Within MS-PBEl, Ga2PSb [R3m] is found to have a unit cell volume (hexagonal axes) of 298.2 Å³ and a number of formula units Z of 3.
B2 ScCu was studied in DFT-HSE06, where its conventional cell volume (2 atoms) equals 34.84 Å³.
Ba3In2Sn2Cl2 [P63/mmc] was studied in r2SCAN+rVV10, where its unit cell volume equals 602.1 Å³ and its number of atoms in the cell equals 18.
Zn3In3As2PTe3 [Cm] was studied in DFT-PBEsol, where its volume of the conventional unit cell (24 atoms) equals 662.4 Å³ and its volume per atom equals 27.60 Å³.
Within DFT-r2SCAN, Mo4Rh3Pt2 [C2/m] is found to have a unit cell volume of 265.1 Å³ and a number of formula units Z of 2.
Within DFT-r2SCAN, Ge3InO [Cmcm] is found to have a volume of the conventional unit cell (Z = 4) of 375.0 Å³.
Ca2Au [Cmce] was studied in r2SCAN+SOC, where its unit cell volume (12 atoms) equals 408.2 Å³.
Within DFT-r2SCAN, Na2NiCoO4 [P2/m] is found to have a volume of the unit cell of 76.16 Å³, a number of atoms in the cell of 8 and a volume per atom of 9.520 Å³.
CaZnSn [P63mc] was studied in DFT-r2SCAN, where its cell volume V (Z = 2) equals 141.4 Å³.
Within DFT-r2SCAN, SrCa2Cu [P4/mmm] is found to have a volume of the unit cell (4 atoms) of 137.0 Å³.
MgCd5S4Te2 [P1] was studied in DFT-r2SCAN, where its unit cell volume equals 334.6 Å³, its number of formula units Z equals 1 and its volume per atom equals 27.88 Å³.
CoAl7 [Cmmm] was studied in DFT-PBE, where its unit cell volume (16 atoms) equals 242.6 Å³ and its volume per atom equals 15.16 Å³.